DFT results

When orthorhombic B3 La1 Mg1 O7 (space group Cmme, orthorhombic) is calculated with r2SCAN, the shear modulus is 124 GPa, the Young's modulus is 308 GPa, the Poisson ratio is 0.24, the density is 4.66 g/cm³, the hydrostatic bulk modulus is 196 GPa and the universal anisotropy index is 0.16.
We ran r2SCAN on hexagonal Mg5 Ni9 P7 (space group P6̄, hexagonal) and found that its shear modulus is 63 GPa and its Young's modulus is 164 GPa.
When monoclinic Cu1 Ir1 Mg2 O6 (space group P2₁/c, monoclinic) is calculated with r2SCAN, the shear modulus is 61.9 GPa, the Young's modulus is 161 GPa, the Poisson ratio is 0.30, the density is 6.44 g/cm³, the hydrostatic bulk modulus is 121 GPa and the universal anisotropy index is 1.3.
When tetragonal Bi1 O1 Se2 Te1 (space group P4/nmm, tetragonal) is calculated with r2SCAN, the absorption of a small sphere in water (400 to 700 nm) is 24 μm²/μm³ and the absorption of a small sphere in water (700 to 1350 nm) is 4.0 μm²/μm³.
When monoclinic nickel diselenite (NiSe₂O₅) (space group C2/c, monoclinic) is calculated with r²SCAN+U shifted to the HSE06 gap, the onset of direct absorption at 1 per μm is 4.68 eV, the calculated onset above band gap is 0.18 eV, the onset of direct absorption at 10 per μm is 4.85 eV, the direct absorption at 589 nm is 0.00 per μm and the efficiency of an ideal solar cell 0.5 μm thick by direct absorption is 0.0 %.
When rhombohedral barium hexafluororhodate(IV) (BaRhF₆) (space group R3̄m, rhombohedral) is calculated with r2SCAN, the net magnetic moment is 0.12 μB/atom.
We ran r²SCAN+rVV10 on the (021) facet of triclinic C₁₄H₁₈O₁₂S₂Zn (space group P1̄, triclinic) (top layer H (out of C₂HO₃), then H (out of 3 H), O, 3 H, 2 H (out of 3 H), C₂O₃ (out of C₂HO₃) and C₂HO) and found that its outer atoms move out from slab middle (H) is -0.36 Å.
When MgAl2O4 (Fd-3m) is measured, the bulk modulus is 195 GPa (spinel, 298 K). When magnesium aluminate spinel is calculated with r²SCAN0, the bulk modulus is 214 GPa.
We ran DD-RSH-CAM on a Ba-on-Au antisite in tetragonal Au2 Ba1 O8 Sr4 (space group I4/mmm, tetragonal) and found that its transition level above valence band (0/-1) is 2.18 eV and its transition level below conduction band (0/-1) is 2.22 eV.
When tetragonal In3 S6 Sc1 (space group I4₁/amd, tetragonal) is calculated with a fit to the RPA's screening (on r²SCAN's bands), the inverse range of the screening is 1.24 Å⁻¹.
We ran optPBE-vdW on tetragonal Na1 O4 Os1 Rb1 (space group I4̄, tetragonal) and found that its lowest optical phonon at the zone centre (negative if imaginary) is 85.51 cm⁻¹.
We ran PBEsol on HgZnCdSe3 (space group Cc) (+1% uniaxial strain along [010]) and found that its volume is 26.3 Å³/atom.
When tetragonal Fe2 Ir1 Si1 (space group P4mm, tetragonal) is calculated with r2SCAN, the states at the Fermi level per eV per atom of its element (Fe 3d) is 0.33, the states at the Fermi level per eV per atom of its element (Ir 5d) is 0.23 and the states at the Fermi level per eV per atom of its element (Si 3p) is 0.12.
We ran r2SCAN on tetragonal Ba2 Ni1 (space group P4₂/mnm, tetragonal) and found that its interband ε2 (3 eV) is 6.0 and its interband ε2 (5 eV) is 1.6.
When the (001) facet of cubic Al1 Ca1 F6 (space group Fm3̄m, cubic) (d_slab = 12.1 Å) is calculated with r²SCAN-L, the work function is 9.19 eV.
When tetragonal N1 Ta2 Ti1 (space group P4/nmm, tetragonal) is calculated with HSE06, the volume is 14.1 Å³/atom.
We ran r²SCAN+rVV10 on 2H-YCuO₂ (space group P6₃/mmc, hexagonal) ((0001) in-plane biaxial strain of +1%, no out-of-plane cell relaxation) and found that its energy relative to the unstrained cell is 2.459 meV/atom and its mean in-plane stress, positive in tension is 2.543 GPa.
We ran r²SCAN+rVV10 on tetragonal Be1 Br4 Li2 (space group I4̄2m, tetragonal) and found that its energy above hull is 33 meV/atom, its cohesive energy is 3.32 eV/atom and its density is 3.16 g/cm³.
We ran HSE06 on rhombohedral C2 N5 Ti7 (space group R3̄m, rhombohedral) and found that its density of states within about 0.4 eV of the Fermi level is 0.280 states/eV per atom.
We ran r²SCAN+U on cubic F6 Fe1 Sc1 (space group Fm3̄m, cubic) and found that its electron density of states mass is 29 m_e, its effective density of conduction states at 300 K is 3.9e+21 per cm³, its distance to the next conduction band of its spin is 0.00 eV, its hole mass is 19 m_e, its hole density of states mass is 28 m_e and its effective density of valence states at 300 K is 3.7e+21 per cm³.
We ran HSE06 on the (11-20) surface of BaPdAgZn (space group R3m) (4.5 Å film) and found that its density of states within about 0.2 eV of the Fermi level is 0.394 states/eV per atom.
We ran r2SCAN on Co8PdS8 (space group Fm-3m) and found that its elastic constant (C11) is 171 GPa, its elastic constant (C12) is 50.5 GPa and its elastic constant (C44) is 49.0 GPa.
When tetragonal Ca2 Sr1 Y1 (space group P4/mmm, tetragonal) is calculated with r2SCAN, the site moments (Sr) is -0.07 μB, the site moments (Ca) is 0.06 μB and the site moments (Y) is 0.45 μB.
When Li on Sr's site in alpha-Sr3(PO4)2 (space group R-3m) (site 6c at 0 0 0.21, in the growth that favours it most) is calculated with r²SCAN with HSE06 band edges (remark: further charges may be stable), the formation energy with Fermi level in mid gap is -0.80 eV.
When Zn3TeS2 (space group P31) is calculated with r²SCAN+rVV10, the formation energy is -0.79 eV/atom.
When In3GaS4Te2 (space group Cm) (at 3 GPa) is calculated with r2SCAN, the lattice constant a is 13.13 Å, the lattice constant b is 3.933 Å, the lattice constant c is 11.35 Å, the density is 4.955 g/cm³, the mean distance to the nearest neighbour is 2.446 Å and the shortest distance from Te to its first shell of neighbours is 2.598 Å.
As measured, CoO (Fm-3m) has a Young's modulus of 170 GPa. As measured, CoO (rock salt, Fm-3m) has a shear modulus of 69.5 GPa (single crystal, 295 K, Hill average from single-crystal constants, ultrasonic pulse). We ran r²SCAN+U on wurtzite cobalt(II) oxide (space group P6₃mc, hexagonal) and found that its shear modulus is 35 GPa and its Young's modulus is 97 GPa.
We ran HSE06 on triclinic Co1 Nd2 O14 S2 Te2 (space group P1̄, triclinic) (remark: 4f levels left out) and found that its calculated band gap is 4.65 eV.
When the (331) facet of cubic Ba2 Nb1 O6 Tl1 (space group Fm3̄m, cubic) is calculated with r2SCAN (remark: may be polar), the surface energy is 1.05 J/m2.
We ran r²SCAN + SOC on electrons in Mg3CdTe4 (space group P-4m2) and found that its Seebeck coefficient at 900 K (doping 1e+18 per cm³) is -433 μV/K, its Seebeck coefficient at 900 K (doping 1e+19 per cm³) is -242 μV/K and its Seebeck coefficient at 900 K (doping 1e+20 per cm³) is -109 μV/K.
We ran r2SCAN on tetragonal Hf1 Mg3 Zr2 (space group I4/mmm, tetragonal) (-2% equibiaxial strain in (110)) and found that its calculated band gap is 0.00 eV.
When Ga2PoSe4 (space group I4/m) is calculated with r²SCAN+rVV10 shifted to the HSE06 gap, the calculated onset above band gap is 0.49 eV, the onset of direct absorption at 10 per μm is 2.83 eV, the direct absorption at 589 nm is 0.00 per μm and the efficiency of an ideal solar cell 0.5 μm thick by direct absorption is 8.7 %.